r2SCAN run on ordered Al2Sn0.5Si0.5Te (I-4), lattice fixed to that of Al4SnSiSe2 finished: wavenumber of the lowest-lying optical phonon at the Brillouin zone centre (negative if imaginary) = 48.49 cm-1
HISS run on CoSn4 (P4/nbm) finished: calculated band gap = 0.00 eV
r2SCAN+U run on cubic Co3O4, for T = 600 K finished: lattice thermal conductivity (kL) = 27 W/m-K, lattice thermal conductivity κl in the absence of isotopic disorder = 27 W/m-K, lattice thermal conductivity at a grain size of 100 nm = 15 W/m-K, lattice heat diffusivity = 6.9 mm²/s, constant-volume heat capacity = 3.96 MJ/(m³ K), heat-capacity-weighted anharmonic linewidth-to-frequency ratio in percent = 0.80
r2SCAN+rVV10 with HSE06 band edges run on anorpiment (As2S3) (P-1), As-site vacancy, 2i site at (0.06, 0.14, 0.33), under the growth conditions most favorable for the defect finished: defect formation energy ΔHD,q (q = +1, EF = EV) = 0.49 eV, defect formation energy ΔHD,q (q = 0, EF = EV) = 1.34 eV, defect formation energy ΔHD,q (q = -1, EF = EV) = 2.29 eV, defect formation energy ΔHD,q (q = -3, EF = EV) = 6.72 eV
rVV10 run on As4Te3 (R-3m), external pressure of 1.5 GPa finished: wavenumber of the lowest-lying optical phonon at the Brillouin zone centre (negative if imaginary) = 39.32 cm-1
r2SCAN+rVV10 run on BaSrIr(01-12) surface (R-3m) finished: workfunction = 2.38 eV
r2SCAN+rVV10 run on ZrTiTe4 (C2/m) finished: C44 = 31.3 GPa, C55 = 21.0 GPa, C66 = 13.8 GPa, C15 = -8.2 GPa, C25 = 1.4 GPa, C35 = -12.1 GPa
r2SCAN run on Ho2CuGe4O12 (P-1), for T = 300 K finished: a-axis lattice thermal conductivity of a single 100 nm grain = 2.8 W/m-K, κL along b in a single 100 nm grain = 2.9 W/m-K, lattice contribution to the thermal conductivity along c within one grain of size 100 nm = 2.7 W/m-K
r2SCAN run on CsYSe2 (R-3m) finished: volume = 32.6 Å³ per atom
r2SCAN + SOC run on 2H-CuInO2 (remark: The undoped crystal's own electrons and holes change the coefficient by 10 μV/K or more up to 10¹⁹ per cm³ at 600 K and up to 10²⁰ at 900 K, and the second set's often at heavier doping and lower temperature too. Those values, of which some even have their sign reversed, hang on the gap, and on giving electrons and holes the same relaxation time. r2SCAN usually makes a gap too narrow. HSE06 gives these bands a gap of 1.68 eV) finished: equilibrium electron-hole pair density of the undoped crystal at 600 K = 4e+17 per cm³, equilibrium electron-hole pair density of the undoped crystal at 900 K = 5.6e+18 per cm³
r2SCAN+rVV10 with HSE06 band edges run on Ba5SnTe6 (C2/m), N at the Te position, 4i site at (0.26, 0, 0.74), under the growth conditions most favorable for the defect (remark: further charges may be stable) finished: defect formation energy E^f for a mid-gap Fermi level = 4.08 eV
r2SCAN run on La2Pd4GaSn (P-3m1) finished: ratio of absorption cross-section to particle volume for a small sphere suspended in water at wavelengths of 400 to 700 nm = 23 μm²/μm³, ratio of absorption cross-section to particle volume for a small sphere suspended in water at wavelengths of 700 to 1350 nm = 7.4 μm²/μm³